First-principles data

At the hybrid DFT (HSE06) level, Y4Co2Pt2BC (I4/mmm) shows a volume of the unit cell of 357.8 Å³ and a number of atoms in the cell of 20.
At the DFT (PBEsol) level, RuNiGeSi (P21) shows a volume of the unit cell of 101.1 Å³ and a number of formula units Z of 2.